Simulation summary

Crystal & Symmetry & Case & Functional & Remark & Result & measured \\
\hline
2H-WS2 & P63/mmc & Ru on W's site & r2SCAN+rVV10 with HSE06 band edges & - & (0/+1) thermodynamic transition level above the valence band edge 0.48 eV; donor ionization energy (0/+1) 1.09 eV; acceptor ionization energy (-1/0) 1.36 eV; (-1/0) thermodynamic transition level below the conduction band edge 0.22 eV & - \\
takedaite (calcium orthoborate) & - & H interstitial & DFT-HSE06 & - & (-1/+1) thermodynamic transition level above the valence band edge 3.71 eV; (-1/+1) thermodynamic transition level below the conduction band edge 3.04 eV & - \\
barium calcium zinc phosphide BaCaZnP$_{2}$ & Cmc2$_{1}$ & vacancy on the Ba sublattice & r2SCAN+rVV10 with HSE06 band edges & further charges may be stable & (-1/+2) thermodynamic transition level above the valence band edge 0.11 eV; (-1/+2) thermodynamic transition level below the conduction band edge 1.08 eV; (-2/-1) thermodynamic transition level above the valence band edge 0.11 eV; (-2/-1) thermodynamic transition level below the conduction band edge 1.08 eV & - \\
Mg$_{2}$CdSeS$_{2}$ & Cmc2$_{1}$ & vacancy on the Cd sublattice & r2SCAN+rVV10 with HSE06 band edges & - & (0/+2) thermodynamic transition level above the valence band edge 1.10 eV; (0/+2) thermodynamic transition level below the conduction band edge 2.33 eV; acceptor ionization energy (-1/0) 1.23 eV; (-1/0) thermodynamic transition level below the conduction band edge 2.21 eV; (-2/-1) thermodynamic transition level above the valence band edge 1.68 eV; (-2/-1) thermodynamic transition level below the conduction band edge 1.76 eV & - \\
A-lanthanum oxide & - & complex of a N substitutional on O and a Si substitutional on La & PBE0 & N_O–Si_La(+5) may not be converged & (+3/+5) thermodynamic transition level above the valence band edge 2.10 eV & - \\
argyrodite Ag$_{8}$GeS$_{6}$ & - & vacancy on the S sublattice, 4a site at (0.12, 0.27, -0.01) & r2SCAN with HSE06 band edges & further charges may be stable & (0/+2) thermodynamic transition level above the valence band edge 0.29 eV; (0/+2) thermodynamic transition level below the conduction band edge 1.24 eV & - \\
BaSi4O9 & P321 & C on O's site, site 6g at 0.26 0.74 0.68 & DFT-HSE06 & - & (+1/+2) thermodynamic transition level above the valence band edge 2.38 eV; (+1/+2) thermodynamic transition level below the conduction band edge 4.07 eV; (-2/-1) thermodynamic transition level above the valence band edge 4.66 eV; (-2/-1) thermodynamic transition level below the conduction band edge 1.80 eV & - \\
Mg3WO6 & R-3 & W on Mg's site & DFT-HSE06 & - & (+3/+4) thermodynamic transition level above the valence band edge 2.66 eV; (+3/+4) thermodynamic transition level below the conduction band edge 2.14 eV; (+2/+3) thermodynamic transition level above the valence band edge 3.06 eV; (+2/+3) thermodynamic transition level below the conduction band edge 1.75 eV; (+1/+2) thermodynamic transition level above the valence band edge 3.51 eV; (+1/+2) thermodynamic transition level below the conduction band edge 1.30 eV & - \\
ErMoO4Cl & C2/m & interstitial O & r2SCAN with HSE06 band edges & 4f levels left out & (+1/+2) thermodynamic transition level above the valence band edge 0.52 eV; (+1/+2) thermodynamic transition level below the conduction band edge 3.24 eV; (0/+1) thermodynamic transition level above the valence band edge 0.87 eV; donor ionization energy (0/+1) 2.89 eV; (-2/-1) thermodynamic transition level above the valence band edge 2.00 eV; (-2/-1) thermodynamic transition level below the conduction band edge 1.75 eV & - \\
B1 calcium oxide & - & Y substitutional on Ca & DFT-HSE06 & further charges may be stable & (0/+1) thermodynamic transition level above the valence band edge 5.27 eV; donor ionization energy (0/+1) 0.04 eV & - \\
sodium zinc phosphate & P2$_{1}$/c & Mn substitutional on Zn & DD-RSH-CAM & - & (0/+1) thermodynamic transition level above the valence band edge 2.45 eV; donor ionization energy (0/+1) 6.56 eV & - \\
rhombohedral antimony triiodide & - & Sb interstitial & DFT-HSE06 & further charges may be stable & (-1/+3) thermodynamic transition level above the valence band edge 1.26 eV; (-1/+3) thermodynamic transition level below the conduction band edge 1.35 eV & - \\
AuAsS & Pca2$_{1}$ & Br substitutional on S & DD-RSH-CAM & - & (-1/+1) thermodynamic transition level above the valence band edge 0.51 eV; (-1/+1) thermodynamic transition level below the conduction band edge 0.23 eV & - \\
monoclinic hafnium oxide & P2$_{1}$/c & Pd interstitial & r2SCAN with HSE06 band edges & - & (-2/0) thermodynamic transition level above the valence band edge 4.83 eV; (-2/0) thermodynamic transition level below the conduction band edge 0.86 eV & - \\
aluminum nitride & Fm$\bar{3}$m & Mg substitutional on Al & DD-RSH-CAM & - & acceptor ionization energy (-1/0) 0.05 eV; (-1/0) thermodynamic transition level below the conduction band edge 6.72 eV & AlN (wurtzite, P63mc): defect level above the valence band = 0.51 eV (for Mg, acceptor activation energy) \\
wolframite-type magnesium tungstate & P2/c & Mg antisite on the W site & DD-RSH-CAM & - & (+3/+4) thermodynamic transition level above the valence band edge 1.75 eV; (+3/+4) thermodynamic transition level below the conduction band edge 4.41 eV; (+1/+3) thermodynamic transition level above the valence band edge 1.98 eV; (+1/+3) thermodynamic transition level below the conduction band edge 4.18 eV; (-2/-1) thermodynamic transition level above the valence band edge 2.60 eV; (-2/-1) thermodynamic transition level below the conduction band edge 3.57 eV & - \\
strontium bismuth vanadium oxide Sr$_{2}$BiV$_{3}$O$_{11}$ & P$\bar{1}$ & Pb substitutional on Bi & r2SCAN with HSE06 band edges & - & (-1/+1) thermodynamic transition level above the valence band edge 1.47 eV; (-1/+1) thermodynamic transition level below the conduction band edge 2.57 eV & - \\
hafnium oxysulfide & P2$_{1}$3 & H interstitial & DFT-HSE06 & - & (-1/+1) thermodynamic transition level above the valence band edge 2.95 eV; (-1/+1) thermodynamic transition level below the conduction band edge 1.06 eV & - \\
Zr$_{2}$ON$_{2}$ & P1 & Zr interstitial & r2SCAN with HSE06 band edges & further charges may be stable & (+3/+4) thermodynamic transition level above the valence band edge 1.47 eV; (+3/+4) thermodynamic transition level below the conduction band edge 1.18 eV; (+2/+3) thermodynamic transition level above the valence band edge 1.87 eV; (+2/+3) thermodynamic transition level below the conduction band edge 0.78 eV; (+1/+2) thermodynamic transition level above the valence band edge 2.19 eV; (+1/+2) thermodynamic transition level below the conduction band edge 0.46 eV & - \\
calcium scandium sulfide CaSc$_{2}$S$_{4}$ & Pnma & S interstitial & r2SCAN with HSE06 band edges & further charges may be stable & (-2/0) thermodynamic transition level above the valence band edge 1.96 eV; (-2/0) thermodynamic transition level below the conduction band edge 0.31 eV & - \\
M-terbium tantalate & - & vacancy on the O sublattice, Wyckoff site 8f, x = 0.24, y = 0.47, z = 0.21 & DD-RSH-CAM & 4f levels left out & (-2/-1) thermodynamic transition level above the valence band edge 6.59 eV & - \\
thallium copper thorium selenide TlCuThSe$_{3}$ & Cmcm & Th antisite on the Cu site & r2SCAN+rVV10 with HSE06 band edges & - & (+2/+3) thermodynamic transition level above the valence band edge 0.96 eV; (+2/+3) thermodynamic transition level below the conduction band edge 1.30 eV; (+1/+2) thermodynamic transition level above the valence band edge 1.53 eV; (+1/+2) thermodynamic transition level below the conduction band edge 0.73 eV & - \\
C$_{14}$H$_{10}$N$_{6}$S$_{4}$Zn & P2$_{1}$2$_{1}$2 & P substitutional on N, 4c lattice site at (0.05, 0.88, 0.98) in reduced coordinates & DFT-HSE06 & - & (+1/+2) thermodynamic transition level above the valence band edge 0.56 eV; (+1/+2) thermodynamic transition level below the conduction band edge 2.07 eV; (0/+1) thermodynamic transition level above the valence band edge 0.98 eV; donor ionization energy (0/+1) 1.65 eV & - \\
BN & F-43m & S on N's site next to a vacancy of N & DFT-HSE06 & S_N–v_N can rearrange into a lower defect; at or just beyond a band edge in HSE06 & (+2/+3) thermodynamic transition level above the valence band edge -0.22 eV; (+2/+3) thermodynamic transition level below the conduction band edge 6.02 eV & - \\
BaCaTe4 & P4/nbm & Se on Te's site & r2SCAN+rVV10 with HSE06 band edges & - & acceptor ionization energy (-1/0) 0.72 eV; (-1/0) thermodynamic transition level below the conduction band edge 0.13 eV & - \\
neodymium iodate & P2$_{1}$/c & F substitutional on O, at (0.13, 0.6, 0.49) on a 4e lattice site & r2SCAN with HSE06 band edges & further charges may be stable; 4f levels left out & (-1/+1) thermodynamic transition level above the valence band edge 2.72 eV; (-1/+1) thermodynamic transition level below the conduction band edge 2.18 eV & - \\
barium copper sulfur fluoride & P4/nmm & vacancy on the S sublattice & DD-RSH-CAM & further charges may be stable & (0/+2) thermodynamic transition level above the valence band edge 1.41 eV; (0/+2) thermodynamic transition level below the conduction band edge 2.34 eV & - \\
ordered Mg$_{0.5}$Zn$_{0.5}$Se & R3m & Fe substitutional on Mg & r2SCAN+rVV10 with HSE06 band edges & - & (0/+1) thermodynamic transition level above the valence band edge 1.12 eV; donor ionization energy (0/+1) 1.64 eV & - \\
Zn5SeS4 & I-4m2 & S vacancy, site 4f at 0 0.5 0.65 & DFT-HSE06 & - & (0/+2) thermodynamic transition level above the valence band edge 1.52 eV; (0/+2) thermodynamic transition level below the conduction band edge 1.53 eV; acceptor ionization energy (-1/0) 2.77 eV; (-1/0) thermodynamic transition level below the conduction band edge 0.28 eV; (-2/-1) thermodynamic transition level above the valence band edge 2.84 eV; (-2/-1) thermodynamic transition level below the conduction band edge 0.21 eV & - \\
calcium gallium oxide Ca$_{5}$Ga$_{6}$O$_{14}$ & Cmc2$_{1}$ & H interstitial & r2SCAN with HSE06 band edges & - & (-1/+1) thermodynamic transition level above the valence band edge 4.05 eV; (-1/+1) thermodynamic transition level below the conduction band edge 0.86 eV & - \\
boron suboxide & R$\bar{3}$m & H interstitial & DFT-HSE06 & - & (0/+1) thermodynamic transition level above the valence band edge 2.70 eV; donor ionization energy (0/+1) 0.11 eV & - \\
ruthenium hafnium silicide Ru$_{2}$HfSi & Fm$\bar{3}$m & In substitutional on Si & r2SCAN with HSE06 band edges & Its formation energy is below zero at every Fermi level, so either the crystal takes up this defect in bulk, or a competing phase that would limit it isn't listed & acceptor ionization energy (-1/0) 0.00 eV; (-1/0) thermodynamic transition level below the conduction band edge 0.84 eV & - \\